Task: estimate the r2SCAN result for Tb2CoGa8 in P4/mmm.
Answer: nearest neighbours (Co–Ga) 2.46 Å, nearest neighbours (Ga–Ga) 2.54 Å and nearest neighbours (Tb–Ga) 2.97 Å

Q: What does r2SCAN give for ZnPtRh₂O₆ in Cmmm, orthorhombic?
A: The nearest neighbours (Pt–O) is 1.93 Å, the nearest neighbours (Rh–O) is 1.98 Å and the nearest neighbours (Zn–O) is 2.14 Å.

Task: estimate the r²SCAN+rVV10 result for C₁₂H₂₀CuN₁₂Na₂O₁₈ in P-1, triclinic.
Answer: nearest neighbours (O–H) 0.97 Å, nearest neighbours (N–H) 1.04 Å, nearest neighbours (C–O) 1.22 Å, nearest neighbours (C–N) 1.35 Å, nearest neighbours (Cu–N) 1.93 Å and nearest neighbours (Na–O) 2.29 Å

Task: estimate the r2SCAN result for AuZn3 in Pmmn.
Answer: nearest neighbours (Zn–Zn) 2.72 Å and nearest neighbours (Au–Zn) 2.73 Å

Task: estimate the r2SCAN result for NiPt₄CuGa₂ in P4/mmm, tetragonal.
Answer: nearest neighbours (Ni–Pt) 2.62 Å, nearest neighbours (Pt–Ga) 2.62 Å and nearest neighbours (Pt–Cu) 2.64 Å

Task: estimate the r²SCAN+rVV10 result for K₂LaInI₆ in R3, rhombohedral.
Answer: nearest neighbours (La–I) 3.16 Å, nearest neighbours (In–I) 3.36 Å and nearest neighbours (K–I) 3.45 Å

Q: What does r2SCAN give for Y₂NiSi₂ in C2/m, monoclinic?
A: The nearest neighbours (Ni–Si) is 2.36 Å and the nearest neighbours (Y–Si) is 2.91 Å.

Q: What does r2SCAN give for G-phase Sc₆Co₁₆Si₇?
A: The nearest neighbours (Co–Si) is 2.32 Å and the nearest neighbours (Sc–Co) is 2.68 Å.

Task: estimate the r²SCAN+rVV10 result for C₂₈H₂₄N₆NiO₄S₄ in P-1, triclinic.
Answer: nearest neighbours (Ni–S) 2.14 Å

Task: estimate the r2SCAN result for V₂Fe₃Co₄ in C2/m, monoclinic.
Answer: nearest neighbours (Co–Co) 2.45 Å, nearest neighbours (Fe–Co) 2.45 Å and nearest neighbours (V–Fe) 2.48 Å

Q: What does r2SCAN give for NbZn₃Al₃ in R-3m, rhombohedral?
A: The nearest neighbours (Al–Al) is 2.73 Å, the nearest neighbours (Nb–Al) is 2.73 Å and the nearest neighbours (Zn–Zn) is 2.73 Å.

Task: estimate the r2SCAN result for Y₈Ge₃SeS₄ in R-3m, rhombohedral.
Answer: nearest neighbours (Y–S) 2.82 Å, nearest neighbours (Y–Ge) 2.83 Å and nearest neighbours (Y–Se) 2.90 Å

Task: estimate the r2SCAN result for RbTl2CdF5 in Immm.
Answer: nearest neighbours (Cd–F) 2.17 Å, nearest neighbours (Tl–F) 2.62 Å and nearest neighbours (Rb–F) 3.13 Å

Task: estimate the r2SCAN result for Y₆AgGa₅ in Cmmm, orthorhombic.
Answer: nearest neighbours (Y–Ga) 3.04 Å and nearest neighbours (Y–Ag) 3.11 Å

Task: estimate the r²SCAN+U result for NaMoO(P₂O₇) in P2₁2₁2₁, orthorhombic.
Answer: nearest neighbours (P–O) 1.48 Å, nearest neighbours (Mo–O) 1.67 Å and nearest neighbours (Na–O) 2.26 Å

Task: estimate the r2SCAN result for Ba₂GaNbO₆ in R-3m, rhombohedral.
Answer: nearest neighbours (Ga–O) 1.93 Å, nearest neighbours (Nb–O) 1.98 Å and nearest neighbours (Ba–O) 2.74 Å